Simulation summary

Task: estimate the GGA-PBE result for orthorhombic CrScGe (Pnma).
Answer: conventional cell volume (Z = 4) 202.3 Å³

Q: What does r2SCAN meta-GGA give for Zr2Ir2AlGa3 (Cm)?
A: The conventional cell volume is 267.2 Å³ and the number of formula units Z is 2.

Task: estimate the HSE06 hybrid DFT result for cubic Sn12Cr (Im-3).
Answer: conventional cell volume (Z = 2) 685.2 Å³

Task: estimate the optB86b-vdW result for Cd(NH3)I2 (R3m).
Answer: conventional cell volume (hexagonal axes, 21 atoms) 522.9 Å³